Simulation summary

Mg2Pb3S3Se2 (#166) was studied in HISS, where its cell volume (hexagonal axes) equals 716.2 Å³ and its number of atoms in the cell equals 30.
SrY2O4 (Fd-3m) was studied in LAK, where its cell volume (Z = 8) equals 960.1 Å³.
Within r²SCAN+rVV10, KTaTe2 (R3m) is found to have a cell volume (hexagonal axes, Z = 3) of 331.0 Å³.
Within r²SCAN, PbSi2O5 (#62) is found to have a cell volume of 467.5 Å³ and a number of atoms in the cell of 32.